| crystal | symmetry | theory | result |
|---|---|---|---|
| CsRbVSe3 | C2/m | r²SCAN+rVV10 | hole mass along the b-axis 2.4 m_e; hole effective mass along the c axis 33 m_e |
| K2Mg3O4 | C2/c | r2SCAN | hole mass along the b-axis 2.6 m_e; effective hole mass along a direction tilted 3° from the c axis 9.8 m_e; effective hole mass along a direction tilted 3° from the normal to the b–c plane 39 m_e |
| C18H26CuN4O4 | P-1 | r²SCAN+rVV10 | hole effective mass at 2° from the b axis 9.9 m_e |
| triclinic C14H13Cl2NO2S | P-1, triclinic | r²SCAN+rVV10 | effective mass of holes in the a direction 3.0 m_e; hole mass mh at 3 degrees from [011] 22 m_e |
| BaSmAuTe3 | Cmcm | r²SCAN+rVV10 | effective mass of holes in the a direction 0.18 m_e; hole effective mass along the c axis 0.71 m_e; hole mass along the b-axis 0.74 m_e |
| rhombohedral NpHO | R-3m, rhombohedral | r2SCAN | effective hole mass parallel to the ab plane 7.0 m_e; hole effective mass along the c axis 3.5 m_e |
| corundum-type In2O3 | - | r2SCAN | effective hole mass parallel to the ab plane 3.9 m_e; hole effective mass along the c axis 2.7 m_e |
| triclinic C10H10ClCrNO3 | P-1, triclinic | r²SCAN+rVV10 | hole mass mh at 7 degrees from [011] 8.1 m_e; hole effective mass at 6 degrees from the crystallographic a direction 30 m_e |
| orthorhombic KSrPO4 | Pnma, orthorhombic | r2SCAN | hole mass along the b-axis 2.8 m_e; hole effective mass along the c axis 4.2 m_e; effective mass of holes in the a direction 7.2 m_e |
| monoclinic Na3BiSc2Se6 | C2/m, monoclinic | r2SCAN | hole effective mass at 5 degrees from the crystallographic a direction 0.76 m_e; hole mass along the b-axis 0.90 m_e; mh at 5° to the (001) plane normal 12 m_e |
| trigonal Rb3Lu(AsO4)2 | P-3m1, trigonal | r2SCAN | effective hole mass parallel to the ab plane 4.9 m_e; hole effective mass along the c axis 2.7 m_e |
| TlTmSe2 | R-3m | r²SCAN+rVV10 | effective hole mass parallel to the ab plane 0.48 m_e; hole effective mass along the c axis 0.15 m_e |